Computed values

AgInP2Se5S (space group P1) was studied in r2SCAN+D3(BJ), where its cell volume (Z = 1) equals 243.4 Å³.

BaMgCoIn4 (space group P4/mmm) was studied in DFT-r2SCAN, where its cell volume equals 180.2 Å³, its number of formula units Z equals 1 and its volume per atom equals 25.75 Å³.

Zr2Ni12P7 (space group P-6) was studied in DFT-r2SCAN, where its cell volume equals 246.8 Å³ and its number of atoms in the cell equals 21.

Cu3Au-type PtCu3 was studied in DFT-PBEsol, where its cell volume equals 49.29 Å³ and its number of formula units Z equals 1.

Sr2YSe3 (space group P-3m1) was studied in r2SCAN+rVV10, where its cell volume (Z = 1) equals 165.7 Å³.

Within DFT-r2SCAN, HfPd6Zn (space group P4/mmm) is found to have a cell volume (Z = 1) of 121.6 Å³.

TiSi2O6 (space group C222) was studied in rigid-ion Morse (force field), where its cell volume (Z = 2) equals 279.3 Å³.

RbZnInBr6 (space group P312) was studied in B3PW91, where its cell volume (9 atoms) equals 328.2 Å³ and its volume per atom equals 36.47 Å³.

Within DFT-PBEsol, MgBi2O5 (space group Cmcm) is found to have a cell volume (32 atoms) of 496.0 Å³.

Within DFT-HSE06, Ga2Te3 (space group Cc) is found to have a cell volume of 637.1 Å³ and a number of atoms in the cell of 20.

VRuCoSi3 (space group R3m) was studied in DFT-HSE06, where its cell volume (hexagonal axes, 18 atoms) equals 248.5 Å³.

Within LAK, bcc Fe is found to have a cell volume of 25.30 Å³ and a number of atoms in the cell of 2.

Within DFT-PBEsol, Ir4As4TeSe3 (space group R3) is found to have a cell volume (hexagonal axes) of 647.9 Å³, a number of formula units Z of 3 and a volume per atom of 18.00 Å³.

Hg3ZnSeTe3 (space group Cm) was studied in PET-OMat-S (machine-learned potential), where its cell volume equals 535.2 Å³ and its number of formula units Z equals 2.

Within DFT-r2SCAN, SmMoO3 (space group Pnma) is found to have a cell volume (20 atoms) of 251.8 Å³.

Hf3W2Tc4Zn (space group P4mm) was studied in DFT-r2SCAN, where its cell volume (20 atoms) equals 327.6 Å³.

Sn3SiGe5C9 (space group P31m) was studied in DFT-PBEsol, where its cell volume equals 234.7 Å³ and its number of atoms in the cell equals 18.

PtCo3Ge2 (space group P4mm) was studied in MACE-MPA-0 (machine-learned potential), where its cell volume (Z = 1) equals 79.11 Å³ and its volume per atom equals 13.19 Å³.

Within DFT-r2SCAN, SmCuPb (space group P6_3/mmc) is found to have a cell volume (Z = 2) of 141.4 Å³ and a volume per atom of 23.57 Å³.

Within DFT-HSE06, zircon-type ScPO4 (space group I41/amd) is found to have a cell volume (Z = 4) of 251.8 Å³.

BeCdHgS3 (space group Cm) was studied in DFT-HSE06, where its cell volume (12 atoms) equals 260.4 Å³.

KInTe2 (space group I4/mcm) was studied in PET-OMAD-S (machine-learned potential), where its cell volume equals 532.4 Å³, its number of formula units Z equals 4 and its volume per atom equals 33.28 Å³.

La2Zn3 (space group Fdd2) was studied in DFT-r2SCAN, where its cell volume equals 950.4 Å³ and its number of formula units Z equals 8.

Within DFT-r2SCAN, In4Al2P3SbAs2 (space group R3) is found to have a cell volume (hexagonal axes) of 937.1 Å³ and a number of formula units Z of 3.

Within DFT-HSE06, Cs2I3O8(IO3) (space group P63) is found to have a cell volume of 649.1 Å³, a number of formula units Z of 2 and a volume per atom of 19.09 Å³.

InAl2Bi3 (space group P3m1) was studied in DFT-PBEsol, where its cell volume (6 atoms) equals 203.6 Å³.

TiCoCuAl (space group Pmm2) was studied in EAM (force field) (remark: doubtful: it relaxed to a cell whose proportions differ from the given one's by over 8%), where its cell volume equals 57.10 Å³ and its number of atoms in the cell equals 4.

Within PET-MAD-S 1.6 (machine-learned potential), Cu2ZnSnS2Te2 (space group Fmm2) is found to have a cell volume of 769.3 Å³ and a number of formula units Z of 4.

Within PET-OMat-S (machine-learned potential), SrNbNiAs2 (space group I-4m2) is found to have a cell volume of 210.5 Å³, a number of formula units Z of 2 and a volume per atom of 21.05 Å³.

Gd2ScGe2 (space group P4/mbm) was studied in DFT-r2SCAN, where its cell volume equals 234.0 Å³ and its number of formula units Z equals 2.

Within MEAM (force field), MnFeNi2 (space group Pmmm) is found to have a cell volume (4 atoms) of 46.40 Å³.

ordered Cd0.5Zn0.5Si0.5Ge0.5As2 (space group I-4) was studied in HSEsol, where its cell volume (16 atoms) equals 363.8 Å³.